| crystal | space group | functional | result |
|---|---|---|---|
| Cs2 Na1 Se2 | I4/mmm | PBE | conventional cell volume (Z = 4) 774.2 Å³ |
| Ni3 Sb1 | P63/mmc | HSE06 | conventional cell volume 99.67 Å³; number of formula units Z 2; volume per atom 12.46 Å³ |
| Br3 Cl1 Cs2 In1 K1 | Pm | r²SCAN | conventional cell volume (Z = 1) 327.9 Å³ |
| Bi8 Br4 Mn1 S16 Sb3 | P-1 | r2SCAN+rVV10 | conventional cell volume (Z = 1) 774.4 Å³ |
| Mo3Ru2Ni | P-6m2 | HSEsol | conventional cell volume (6 atoms) 81.50 Å³ |
| Al1 Cu2 In1 O4 | C2/m | LDA | conventional cell volume 184.8 Å³; number of formula units Z 2 |
| Al8 As5 In2 P5 | Cm | PBEsol | conventional cell volume (40 atoms) 920.1 Å³ |
| NaCl-type indium(III) phosphide | - | PET-OMAD-S (machine-learned potential) | conventional cell volume (8 atoms) 162.9 Å³; volume per atom 20.36 Å³ |
| Cd3 S1 Se1 Te1 | P3m1 | r²SCAN | conventional cell volume 142.9 Å³; number of formula units Z 1 |
| TaNb3Pd8 | Immm | PET-OMAD-S (machine-learned potential) | conventional cell volume 373.0 Å³; number of formula units Z 2; volume per atom 15.54 Å³ |
| Zr2Nb4C3 | P-3m1 | HSE06 | conventional cell volume (9 atoms) 133.1 Å³; volume per atom 14.79 Å³ |
| Hf2 N1 Zn1 | Cmcm | HSE06 | conventional cell volume (Z = 4) 242.4 Å³ |
| Ge7 La4 | C2221 | r²SCAN | conventional cell volume (44 atoms) 1078 Å³; volume per atom 24.50 Å³ |
| zirconium pentatelluride | Cmcm | r2SCAN+rVV10 | conventional cell volume (24 atoms) 817.9 Å³; volume per atom 34.08 Å³ |
| Ba1 Mn1 O6 Si2 | P21 | r2SCAN+U | conventional cell volume 276.2 Å³; number of atoms in the cell 20; volume per atom 13.81 Å³ |
| beta-potassium bismuth disulfide | - | PBE+D4 | conventional cell volume (hexagonal axes, Z = 3) 322.8 Å³; volume per atom 26.90 Å³ |
| cubic calcium difluoride | - | r²SCAN | conventional cell volume 162.0 Å³; number of formula units Z 4 |
| CoCu3 | I4/mmm | r²SCAN | conventional cell volume 92.23 Å³; number of formula units Z 2; volume per atom 11.53 Å³ |
| zinc(II) selenide | R3m | LDA | conventional cell volume (hexagonal axes) 390.7 Å³; number of atoms in the cell 18 |
| Ni2 P2 Sc1 | P-3m1 | PET-OMAD-S (machine-learned potential) | conventional cell volume 70.45 Å³; number of atoms in the cell 5; volume per atom 14.09 Å³ |
| NaMgLaAg | F-43m | r²SCAN | conventional cell volume (Z = 4) 431.1 Å³ |
| I1 Na1 O6 Ra2 | P63/mmc | r²SCAN | conventional cell volume 381.8 Å³; number of atoms in the cell 20 |
| As1 O6 Pb1 V1 | P312 | PBEsol | conventional cell volume 114.0 Å³; number of formula units Z 1; volume per atom 12.67 Å³ |
| Be1 Cu2 Hg1 O5 | P2 | r2SCAN+rVV10 | conventional cell volume 769.7 Å³; number of atoms in the cell 72 |
| Al1 Ni1 P1 | F-43m | SOGGA11 | conventional cell volume 171.2 Å³; number of atoms in the cell 12 |
| P6 Sr1 | Fddd | PBEsol | conventional cell volume 1123 Å³; number of atoms in the cell 56 |
| Pd5 Zr1 | F-43m | EAM (force field) | conventional cell volume (Z = 4) 397.1 Å³ |
| Ag1 Sc1 Se2 | P4/mmm | PW91 | conventional cell volume 85.88 Å³; number of atoms in the cell 4 |
| TaV7 | I4/mmm | PET-MAD-S 1.6 (machine-learned potential) | conventional cell volume 226.6 Å³; number of atoms in the cell 16; volume per atom 14.16 Å³ |
| Ni8 O9 | Cm | r2SCAN+U | conventional cell volume 320.3 Å³; number of atoms in the cell 34 |
| Ta1 Ti1 W2 | Pmmm | HSE06 | conventional cell volume 65.41 Å³; number of atoms in the cell 4; volume per atom 16.35 Å³ |
| Ag2 Ba1 S2 Se2 Si1 | Fmm2 | r2SCAN+D3(BJ) | conventional cell volume (32 atoms) 770.5 Å³ |